First-principles data

With r²SCAN, we obtain for MnTi2S6 (C2/m, monoclinic) a modulus of elasticity in shear of 16 GPa and a Young modulus of 41 GPa.